Calculated properties

Calculations on Pd4CoNiIn6 [I4/mmm] with r2SCAN+rVV10 (remark: another spin order may be lower) yield a magnetic moment of 1.57 μB/formula unit. With r2SCAN+rVV10, we obtain for SbPSe3 [Cc] a magnetic moment of 0.00 μB/formula unit.